Computed values

Q: What does r²SCAN give for cubic MgCuIn (space group F-43m, cubic)?
A: The conventional cell volume is 239.7 Å³ and the number of formula units Z is 4.

Q: What does LDA give for orthorhombic Cd2HgCl6 (space group Immm, orthorhombic)?
A: The unit-cell volume (18 atoms) is 425.8 Å³.